Calculated properties

We ran r2SCAN on Zr3InN (Cmcm) and found that its volume of the conventional unit cell is 370.8 Å³ and its number of formula units Z is 4.
We ran r2SCAN+SOC on Sr4Au2N (I4/mmm) and found that its unit cell volume (Z = 2) is 410.1 Å³ and its volume per atom is 29.29 Å³.
When CoNiCu (P3m1) is calculated with r2SCAN, the conventional cell volume (3 atoms) is 32.81 Å³.
We ran r2SCAN+U on BaBiCr2O8 (C2/m) and found that its cell volume is 426.0 Å³ and its number of formula units Z is 2.
We ran TM on Al2In2PAsSb2 (Cm) and found that its cell volume is 440.0 Å³ and its number of formula units Z is 2.
When Hg4SSeTe2 (P-42m) is calculated with PBEsol, the unit cell volume is 246.7 Å³, the number of formula units Z is 1 and the volume per atom is 30.83 Å³.
We ran PBEsol on LaNi4In (Cmmm) and found that its volume of the conventional unit cell is 185.8 Å³ and its number of formula units Z is 2.
When Cs4Li3Fe2Cr3O16 (P3) is calculated with r2SCAN+U, the unit cell volume (28 atoms) is 505.1 Å³.
When BaSb2O6 (P-31m) is calculated with r2SCAN, the unit cell volume (9 atoms) is 142.3 Å³.
When Ta2NbWC4 (P-6m2) is calculated with PBE, the cell volume V is 90.22 Å³, the number of atoms in the cell is 8 and the volume per atom is 11.28 Å³.
We ran r2SCAN on BaScBO3F2 (P-62c) and found that its unit cell volume (16 atoms) is 207.8 Å³ and its volume per atom is 12.99 Å³.
When Zr2SnSi3 (Cmcm) is calculated with r2SCAN, the unit-cell volume is 447.6 Å³, the number of formula units Z is 4 and the volume per atom is 18.65 Å³.